Crystal	Space group	System	Method	Surface ionization energy [eV]
(001)-oriented Ba2InO3F surface	P4/nmm	top layer F, then Ba, from the bulk band edges	HSE	4.11
In4AlP5	I-4m2	(100) surface, 8.2 Å film	HSE	5.72
C12H24MgO2	P-1	(001) surface, ending in H over H, H2C, 3 H, C, H, H2C, H, C, H2C, C, O, MgO, HC, H2C2 and 2 H, from the bulk band edges	HSE	4.50
(11-2)-oriented InSe2 surface	C2/m	top layer 2 Se, then In, from the bulk band edges	r²SCAN+rVV10	5.74
PbCrO4	I41/amd	(100) surface, no spin	r²SCAN+rVV10	7.37
(11-20)-oriented SrAuP surface	P-6m2	film 4.3 angstroms in thickness	GGA-PBEsol	3.42
(10-12)-oriented YCuZnAs2 surface	P3m1	top layer As, then Zn, from the bulk band edges	HSE	4.30
(001)-oriented SrYBi3Nb2O11Te surface	P21	-	r²SCAN	6.07